First-principles data

When Yb₃Ga₂Si₃O₁₂ (Ia-3d, cubic) is calculated with r²SCAN, the conventional cell volume (160 atoms) is 1755 Å³.